Within GGA-PBEsol, Hf2SSeTe2 (Imm2) is found to have a unit cell volume of 328.3 Å³ and a number of formula units Z of 2.